Computed values

| formula | space group | functional | result |
|---|---|---|---|
| Sr$_{2}$VO$_{4}$Cl | Pbcm, orthorhombic | r2SCAN meta-GGA | density-of-states mass of conduction electrons 5.9 m₀; effective density of states in the conduction band at 300 K 3.6e+20 cm⁻³; E$_{CB2}$ − E$_{CB1}$ 0.00 eV; effective mass of a hole (m*$_{h}$) 3.4 m₀; density of states effective mass of holes 4.4 m₀; effective density of states at the valence band edge at 300 K 2.3e+20 cm⁻³ |
| C$_{16}$H$_{8}$N$_{6}$ | P2$_{1}$/c, monoclinic | r2SCAN+rVV10 | density-of-states mass of conduction electrons 6.2 m₀; effective density of states in the conduction band at 300 K 3.9e+20 cm⁻³; E$_{CB2}$ − E$_{CB1}$ 0.00 eV; density of states effective mass of holes 19 m₀; effective density of states at the valence band edge at 300 K 2.1e+21 cm⁻³; energy offset between the first and second valence bands 0.00 eV |
| Cs3CdH5 | I4/mcm | r2SCAN meta-GGA | density-of-states mass of conduction electrons 1.9 m₀; effective density of states in the conduction band at 300 K 6.3e+19 cm⁻³; E$_{CB2}$ − E$_{CB1}$ 0.00 eV; effective mass of a hole (m*$_{h}$) 0.93 m₀; density of states effective mass of holes 0.89 m₀; effective density of states at the valence band edge at 300 K 2.1e+19 cm⁻³ |
| La$_{2}$AgGaSe$_{5}$ | Cmc2$_{1}$, orthorhombic | r2SCAN+rVV10 | density-of-states mass of conduction electrons 0.68 m₀; effective density of states in the conduction band at 300 K 1.4e+19 cm⁻³; E$_{CB2}$ − E$_{CB1}$ 0.30 eV; effective mass of a hole (m*$_{h}$) 1.6 m₀; density of states effective mass of holes 3.6 m₀; effective density of states at the valence band edge at 300 K 1.7e+20 cm⁻³ |
| Ni$_{3}$Mo$_{2}$O$_{8}$(TeO$_{3}$) | C2/m, monoclinic | r2SCAN+U | density-of-states mass of conduction electrons 11 m₀; effective density of states in the conduction band at 300 K 9.7e+20 cm⁻³; energy separation to the next conduction band of the same spin 0.01 eV; effective mass of a hole (m*$_{h}$) 6.1 m₀; density of states effective mass of holes 6.3 m₀; effective density of states at the valence band edge at 300 K 4e+20 cm⁻³ |
| AcMnGeO5 | C2/c | r2SCAN+U | density-of-states mass of conduction electrons 1.7 m₀; effective density of states in the conduction band at 300 K 5.7e+19 cm⁻³; energy separation to the next conduction band of the same spin 0.05 eV; effective mass of a hole (m*$_{h}$) 4.1 m₀; density of states effective mass of holes 5.6 m₀; effective density of states at the valence band edge at 300 K 3.3e+20 cm⁻³ |
| BaCeAcN$_{3}$ | P2$_{1}$/m, monoclinic | r2SCAN meta-GGA | density-of-states mass of conduction electrons 7.6 m₀; effective density of states in the conduction band at 300 K 5.3e+20 cm⁻³; E$_{CB2}$ − E$_{CB1}$ 0.00 eV; effective mass of a hole (m*$_{h}$) 0.82 m₀; density of states effective mass of holes 0.96 m₀; effective density of states at the valence band edge at 300 K 2.4e+19 cm⁻³ |
| bismuth ruthenate (Bi$_{2}$Ru$_{2}$O$_{7}$) | Fd$\bar{3}$m, cubic | HSE06 hybrid DFT | density-of-states mass of conduction electrons 1.8 m₀; effective density of states in the conduction band at 300 K 5.9e+19 cm⁻³; effective mass of a hole (m*$_{h}$) 1.5 m₀; density of states effective mass of holes 2.8 m₀; effective density of states at the valence band edge at 300 K 1.2e+20 cm⁻³ |
| NaBe$_{2}$AsH$_{2}$ | P2$_{1}$/m, monoclinic | r2SCAN meta-GGA | density-of-states mass of conduction electrons 1.7 m₀; effective density of states in the conduction band at 300 K 5.4e+19 cm⁻³; E$_{CB2}$ − E$_{CB1}$ 0.48 eV; effective mass of a hole (m*$_{h}$) 1.3 m₀; density of states effective mass of holes 2.5 m₀; effective density of states at the valence band edge at 300 K 1e+20 cm⁻³ |
| CaNi$_{2}$O$_{4}$ | C2/m, monoclinic | r2SCAN+U | density-of-states mass of conduction electrons 2.2 m₀; effective density of states in the conduction band at 300 K 8.1e+19 cm⁻³; energy separation to the next conduction band of the same spin 0.05 eV; exchange splitting between the conduction band minima of the two spin channels 1.48 eV; effective mass of a hole (m*$_{h}$) 1.7 m₀; density of states effective mass of holes 1.9 m₀ |
| AcIn$_{2}$PuTe$_{4}$ | P2/m, monoclinic | r2SCAN+rVV10 | density-of-states mass of conduction electrons 16 m₀; effective density of states in the conduction band at 300 K 1.7e+21 cm⁻³; energy separation to the next conduction band of the same spin 0.00 eV; effective mass of a hole (m*$_{h}$) 0.51 m₀; density of states effective mass of holes 0.51 m₀; effective density of states at the valence band edge at 300 K 9.2e+18 cm⁻³ |
| Na$_{3}$EuF$_{7}$ | Cm, monoclinic | r2SCAN meta-GGA | density-of-states mass of conduction electrons 6.2 m₀; effective density of states in the conduction band at 300 K 3.8e+20 cm⁻³; energy separation to the next conduction band of the same spin 0.26 eV; exchange splitting between the conduction band minima of the two spin channels 3.85 eV; effective mass of a hole (m*$_{h}$) 5.7 m₀; density of states effective mass of holes 6.8 m₀ |